Calculated properties

Task: estimate the HSE result for the (20-1) surface of Si2TeSe3 in Cm (ending in Se over Te, from the bulk band edges).
Answer: E_vac − E_VBM 5.89 eV

Q: What does HSE give for the (001) facet of zinc gallium oxide ZnGa2O4 in Imma (a half-occupied layer of Ga2O4 termination above Ga, from the bulk band edges)?
A: The E_vac − E_VBM is 9.50 eV.

Q: What does BLYP give for the (010) surface of MgTe in Pmmn (14.0 Å film)?
A: The E_vac − E_VBM is 5.24 eV.

Q: What does HSE give for the Ba3NF3 (001) surface in P2_1/m (Ba termination above F, from the bulk band edges)?
A: The E_vac − E_VBM is 3.01 eV.

Task: estimate the WC result for the (110) facet of lanthanum platinum arsenide LaPtAs in I4_1md (thickness t = 7.4 Å).
Answer: E_vac − E_VBM 3.42 eV

Task: estimate the HSEsol result for the (110) surface of Tl2WCl4Br2 in C2/m (11.4 Å film).
Answer: E_vac − E_VBM 4.93 eV

Task: estimate the r²SCAN+U result for the (001) surface of CrNbF6 in I4/mmm (ending in F over CrNbF4, from the bulk band edges).
Answer: E_vac − E_VBM 5.04 eV

Q: What does PBEsol+D3(BJ) give for a sheet of Ga2TeS in C2/m (1 layer)?
A: The E_vac − E_VBM is 5.55 eV.

Q: What does r²SCAN give for the half-Heusler YPdBi (100) surface (YBi termination above Pd, from the bulk band edges)?
A: The E_vac − E_VBM is 3.32 eV.

Q: What does r²SCAN+rVV10 give for the (112) surface of Al2BiSb in P-4m2?
A: The E_vac − E_VBM is 4.78 eV.

Q: What does r²SCAN+U give for the (001) facet of calcium manganese oxide CaMn4O5 in I4/m?
A: The E_vac − E_VBM is 3.88 eV.

Task: estimate the HSE result for the (001) facet of strontium copper fluoride Sr2CuF6 in Cmce (a half-occupied layer of F termination above 2 F and Sr2Cu, from the bulk band edges).
Answer: E_vac − E_VBM 8.69 eV